Calculated properties

Formula	Space group	Theory	μ_Zn [μ_B]	μ_Fe [μ_B]	μ_O [μ_B]
Ca2ZnFeO6 (calcium zinc iron oxide)	R-3	r²SCAN+U	-0.13	2.94	-0.18